First-principles data

When Ga12Mo in Im-3 is calculated with PBEsol+DMFT, the Sommerfeld coefficient γ is 6.36 mJ/(mol K²).